Simulation summary

NiS3Y4 (space group P2/c, no. 13) / isotropic Eliashberg theory in r²SCAN / superconducting critical temperature Tc from the isotropic Eliashberg equations: 0.0 K
B4LiMg (space group P6/mmm, no. 191), spin-orbit: if heavy / isotropic Eliashberg theory in r²SCAN / superconducting critical temperature Tc from the isotropic Eliashberg equations: 19.3 K
CN4Nb2Ti3 (space group R-3m, no. 166) / isotropic Eliashberg theory in r²SCAN / superconducting critical temperature Tc from the isotropic Eliashberg equations: 18.8 K
ordered Hf0.8Zr0.2N (space group R3m, no. 160) / isotropic Eliashberg theory in PBEsol / superconducting critical temperature Tc from the isotropic Eliashberg equations: 10.4 K
AlB2-type niobium diboride / isotropic Eliashberg theory in r²SCAN / superconducting critical temperature Tc from the isotropic Eliashberg equations: 12.4 K [expt.: superconducting temperature = 0.62 K (conflicting reports)]